- trigonal K2CoNiO4 (P-3m1): SevenNet-0 (machine-learned potential) conventional cell volume 99.38 Å³, number of atoms in the cell 8
- monoclinic ScOsO4 (P21/c): r2SCAN conventional cell volume (12 atoms) 137.0 Å³
- YPt2Al (R-3m): r2SCAN conventional cell volume (hexagonal axes, Z = 3) 228.8 Å³, volume per atom 19.06 Å³
- SrAgGe2 (Pnma): r2SCAN conventional cell volume (16 atoms) 369.1 Å³
- AuGeBi (P3m1): WC conventional cell volume 70.47 Å³, number of formula units Z 1
- orthorhombic BaNiF4 (Cmc21): BLYP conventional cell volume 377.5 Å³, number of atoms in the cell 24
- tetragonal WCo2Zn (P4/mmm): r2SCAN conventional cell volume (Z = 1) 48.49 Å³
- KAg2BS3 (Pmmn): r2SCAN+rVV10 conventional cell volume (Z = 2) 295.1 Å³
- cubic Ta3SiC4 (P-43m): PET-OMat-S (machine-learned potential) conventional cell volume (Z = 1) 106.5 Å³
- rhombohedral Ba2Mg8Mn3Rh6Pd6 (R-3m): r2SCAN+rVV10 conventional cell volume (hexagonal axes) 1354 Å³, number of atoms in the cell 75, volume per atom 18.05 Å³
- monoclinic Se (C2/c): rev-vdW-DF2 conventional cell volume 1824 Å³, number of atoms in the cell 64, volume per atom 28.50 Å³
- orthorhombic WRe (Amm2): r2SCAN conventional cell volume (60 atoms) 928.8 Å³
- hexagonal CsNaCuSe3 (P-62m): r2SCAN conventional cell volume (12 atoms) 392.2 Å³
- alpha-VIr (Cmmm): PBE0 conventional cell volume 108.6 Å³, number of atoms in the cell 8
- orthorhombic BN (Fmm2): r2SCAN+D4 conventional cell volume 72.00 Å³, number of formula units Z 4
- monoclinic Na2ScSbS4 (P2/m): MACE-MPA-0 (machine-learned potential) conventional cell volume (Z = 1) 175.8 Å³
- hexagonal BaMg3 (P63/mmc): PBEsol conventional cell volume 256.7 Å³, number of atoms in the cell 8, volume per atom 32.09 Å³
- monoclinic Ba4SnSiO8 (Pm): PBEsol conventional cell volume 254.1 Å³, number of formula units Z 1
- tetragonal CoNi8 (I4/mmm): HSE06 conventional cell volume 202.3 Å³, number of formula units Z 2
- orthorhombic Li3SbTe4 (Pmm2): PET-OMat-S (machine-learned potential) conventional cell volume 264.2 Å³, number of formula units Z 1
- tetragonal La2SbO2 (I4/mmm): MACE-MPA-0 (machine-learned potential) conventional cell volume 229.0 Å³, number of atoms in the cell 10
- hexagonal NaH (P63/mmc): r2SCAN conventional cell volume (Z = 2) 55.83 Å³
- tetragonal UIr2Si2 (I4/mmm): r2SCAN conventional cell volume 165.2 Å³, number of atoms in the cell 10, volume per atom 16.52 Å³
- Mo9O23F8 (P1): r2SCAN+U+rVV10 conventional cell volume (Z = 1) 577.2 Å³
- orthorhombic Cr3VCN (Imm2): LDA conventional cell volume (Z = 2) 114.2 Å³, volume per atom 9.515 Å³
- Al5N2As3 (R3m): PBEsol conventional cell volume (hexagonal axes) 519.5 Å³, number of atoms in the cell 30
- hexagonal TiC (P63mc): GFN1-xTB (tight binding) conventional cell volume (12 atoms) 127.2 Å³
- cubic ScRh3 (Pm-3m): BEEF-vdW conventional cell volume 61.40 Å³, number of formula units Z 1, volume per atom 15.35 Å³
- Pb3S2Se (I4/mmm): PBE conventional cell volume (Z = 2) 337.2 Å³, volume per atom 28.10 Å³
- Cs2KGa3F12 (R-3m): r2SCAN conventional cell volume (hexagonal axes) 873.7 Å³, number of atoms in the cell 54, volume per atom 16.18 Å³
- W2Ti2S5Se3 (P3m1): r2SCAN+rVV10 conventional cell volume 236.5 Å³, number of formula units Z 1
- cubic Ti16Ru15Cu (Fm-3m): r2SCAN conventional cell volume 1844 Å³, number of atoms in the cell 128, volume per atom 14.41 Å³